{"compound": "cubic TiNiSn (110)/orthorhombic MgTi₂O₅ (001)", "method": "r2SCAN+rVV10 with HSE06 band edges", "Ev(TiNiSn) - Ev(MgTi₂O₅) [eV]": 3.56, "Ec(TiNiSn) - Ec(MgTi₂O₅) [eV]": -0.291}
{"compound": "trirutile MgTa₂O₆ (100)/tetragonal AuI (001)", "method": "r2SCAN+rVV10 with HSE06 band edges", "Ev(MgTa₂O₆) - Ev(AuI) [eV]": -3.59, "Ec(MgTa₂O₆) - Ec(AuI) [eV]": -1.25}
{"compound": "cubic RbCaF₃ (100)/tetragonal K₂PtCl₄ (001)", "method": "r2SCAN+rVV10 with HSE06 band edges", "Ev(RbCaF₃) - Ev(K₂PtCl₄) [eV]": -3.01, "Ec(RbCaF₃) - Ec(K₂PtCl₄) [eV]": 2.64}
{"compound": "cubic YN (100)/orthorhombic P (010)", "method": "r2SCAN+rVV10 with HSE06 band edges", "Ev(YN) - Ev(P) [eV]": 0.13, "Ec(YN) - Ec(P) [eV]": 0.80}